{"formula": "RuFeBe2Si2", "sg": "Amm2", "xc": "PBEsol+DMFT", "electronic specific heat coefficient [mJ/(mol K²)]": 0.654}
{"formula": "Ag4TiSc", "sg": "P4/mmm", "xc": "PBEsol+DMFT", "electronic specific heat coefficient [mJ/(mol K²)]": 18.918}
{"formula": "Mn3Ge", "sg": "P63/mmc", "xc": "PBEsol+DMFT", "electronic specific heat coefficient [mJ/(mol K²)]": 76.56, "lab value": "Mn3Ge (phase not stated): Sommerfeld coefficient 22.48 mJ/(mol K²) (single crystal, fit over 2-15 K, low-temperature specific heat)"}
{"formula": "Sn3In2Pd3", "sg": "R-3m", "case": "at 5 GPa", "xc": "PBEsol+DMFT", "electronic specific heat coefficient [mJ/(mol K²)]": 6.192}
{"formula": "InTi3Ag2", "sg": "P4/mmm", "xc": "PBEsol+DMFT", "electronic specific heat coefficient [mJ/(mol K²)]": 32.484}
{"formula": "Cu4Ni3Ru", "sg": "Cmm2", "case": "+1.12% shear, axes [010] and [100]", "xc": "PBEsol+DMFT", "electronic specific heat coefficient [mJ/(mol K²)]": 43.248}
{"formula": "RuCo5", "sg": "Cmmm", "xc": "PBEsol+DMFT", "electronic specific heat coefficient [mJ/(mol K²)]": 52.338}
{"formula": "Ni5Pt6Si", "sg": "Cmmm", "xc": "PBEsol+DMFT", "electronic specific heat coefficient [mJ/(mol K²)]": 85.15}